Simulation summary

B12Ti (Fm-3m, no. 225) was studied in PBEsol+DMFT, where its electronic heat capacity coefficient γ equals 4.43 mJ/(mol K²). VFeCoSi (F-43m) was studied in PBEsol+DMFT, where its electronic heat capacity coefficient γ equals 42.80 mJ/(mol K²). Co14GeNi (Amm2, no. 38) was studied in r2SCAN, where its energy above hull equals 51 meV/atom, its cohesive energy equals 4.65 eV/atom, its states at Fermi level equals 0.66 per eV per atom, its unenhanced Sommerfeld coefficient equals 24.8 mJ/(mol K²) and its density equals 9.16 g/cm³. Within r2SCAN+U, NiIrF6 (P-31c) is found to have a vibrational entropy (50 K) of 12.8 J/(mol K), a vibrational entropy (100 K) of 47.2 J/(mol K), a vibrational entropy (200 K) of 120.0 J/(mol K), a vibrational entropy (298 K) of 180.0 J/(mol K), a vibrational entropy (600 K) of 304.8 J/(mol K) and a vibrational entropy (1000 K) of 403.2 J/(mol K).